First-principles data

MACE-MPA-0 (machine-learned potential) run on LuAgP₂ [P4/nmm] finished: cell volume per atom = 17.9 A^3/atom
r2SCAN meta-GGA run on CaLa₂Ir₂ [P4/mbm] finished: cell volume per atom = 25.2 A^3/atom
r2SCAN+U run on AgV₂O₆ [Pbcn] finished: cell volume per atom = 10.9 A^3/atom
r2SCAN meta-GGA run on CaCd₂Zn₂Te₅ [R3m] finished: cell volume per atom = 34.0 A^3/atom